{"formula": "Zn2LaPN4", "sg": "#121", "xc": "r²SCAN", "remark": "signs depend on the cell's orientation", "piezoelectric strain coefficient (d14) [pC/N]": -2.4, "piezoelectric strain coefficient (d36) [pC/N]": -7.1}
{"formula": "RhTe6I3", "sg": "R-3c", "xc": "r²SCAN+rVV10", "remark": "without LO-TO splitting", "highest zone-center phonon [cm⁻¹]": 202}
{"formula": "CuTi3V2(PO4)6", "sg": "P1", "xc": "r²SCAN+U", "distance to the next valence band of its spin [eV]": 0.03, "distance to the valence top of the other spin [eV]": 1.12}
{"formula": "Pu3ScK4O12", "sg": "#229", "xc": "r²SCAN", "volume [Å³ per atom]": 14.8}
{"formula": "ScO2 (scandium dioxide)", "sg": "#12", "case": "biaxially strained by +2.4% in the (001) plane", "xc": "PBEsol", "remark": "doubtful: two programs disagree under PBEsol", "energy relative to the unstrained cell [meV/atom]": 10.45}
{"formula": "Mo2B3", "sg": "#194", "xc": "r²SCAN with the coupling to phonons", "Sommerfeld coefficient γ in r2SCAN, with any correction for spin-orbit coupling [mJ/(mol K²)]": 9.72}
{"formula": "Zn3S2Se", "sg": "#156", "xc": "PBEsol", "volume [Å³ per atom]": 20.3}
{"formula": "Np3NaRb3S8", "sg": "#166", "xc": "r²SCAN+rVV10", "mean Bader basin volume (Rb) [Å³]": 28.7, "mean Bader basin volume (Na) [Å³]": 9.0, "mean Bader basin volume (Np) [Å³]": 19.4, "mean Bader basin volume (S) [Å³]": 33.7}